First-principles data

BiAgPd3(10-2) in P21/m by r2SCAN+rVV10 → surface energy 1.4 J/m2
CaNi3Zn2 in P6/mmm, (30-31) surface, no spin by DFT (r2SCAN) → surface energy 1.5 J/m2